When Au2InBi (Pmmn) is calculated with DFT (r2SCAN), the energy above the ground-state hull is 0.0 meV atom⁻¹, the cohesive energy (E_coh) is 3.04 eV atom⁻¹, the total DOS at the Fermi energy is 0.35 per eV per atom, the bare electronic specific heat coefficient γ is 3.28 mJ/(mol K²), the crystal density is 12.39 g/cm³ and the formation energy with SOC is -0.150 eV atom⁻¹.

When Ba2Y2Bi2S (barium yttrium bismuth sulfide) (I4/mmm) is calculated with r2SCAN+rVV10, the energy above the ground-state hull is 57 meV atom⁻¹, the cohesive energy (E_coh) is 4.44 eV atom⁻¹, the total DOS at the Fermi energy is 0.82 per eV per atom, the bare electronic specific heat coefficient γ is 13.51 mJ/(mol K²), the crystal density is 6.22 g/cm³ and the formation energy with SOC is -1.378 eV atom⁻¹.

We ran DFT (r2SCAN) on the Y-Ru-Ga compound Y3Ru4Ga4 (Immm) and found that its energy above the ground-state hull is 85 meV atom⁻¹, its cohesive energy (E_coh) is 4.93 eV atom⁻¹, its total DOS at the Fermi energy is 0.57 per eV per atom, its bare electronic specific heat coefficient γ is 14.9 mJ/(mol K²) and its crystal density is 7.76 g/cm³.

We ran DFT (r2SCAN) on the Y-Ni-Al compound Y8NiAl3 (P6_3mc) and found that its energy above the ground-state hull is 0.0 meV atom⁻¹, its cohesive energy (E_coh) is 4.37 eV atom⁻¹, its total DOS at the Fermi energy is 0.63 per eV per atom, its bare electronic specific heat coefficient γ is 17.8 mJ/(mol K²) and its crystal density is 4.51 g/cm³.

When Co3Ir7 (C2/m) is calculated with DFT (r2SCAN), the energy above the ground-state hull is 41 meV atom⁻¹, the cohesive energy (E_coh) is 6.36 eV atom⁻¹, the total DOS at the Fermi energy is 1.01 per eV per atom, the bare electronic specific heat coefficient γ is 23.8 mJ/(mol K²), the crystal density is 18.92 g/cm³ and the formation energy with SOC is 0.031 eV atom⁻¹.

We ran DFT (r2SCAN) on the Pd-Ag-Zn compound Pd4AgZn15 (P4/mmm) and found that its energy above the ground-state hull is 29 meV atom⁻¹, its cohesive energy (E_coh) is 2.35 eV atom⁻¹, its total DOS at the Fermi energy is 0.24 per eV per atom, its bare electronic specific heat coefficient γ is 11.2 mJ/(mol K²) and its crystal density is 8.96 g/cm³.

We ran DFT (r2SCAN) on SrCu3Ge2 (strontium copper germanide) (C2/m) and found that its energy above the ground-state hull is 56 meV atom⁻¹, its cohesive energy (E_coh) is 3.82 eV atom⁻¹, its total DOS at the Fermi energy is 0.41 per eV per atom, its bare electronic specific heat coefficient γ is 5.76 mJ/(mol K²) and its crystal density is 6.63 g/cm³.

We ran r2SCAN+rVV10 on PdSbSe4 (C2/m) and found that its energy above the ground-state hull is 48 meV atom⁻¹, its cohesive energy (E_coh) is 3.24 eV atom⁻¹, its total DOS at the Fermi energy is 0.64 per eV per atom, its bare electronic specific heat coefficient γ is 9.00 mJ/(mol K²), its crystal density is 6.37 g/cm³ and its formation energy with SOC is -0.231 eV atom⁻¹.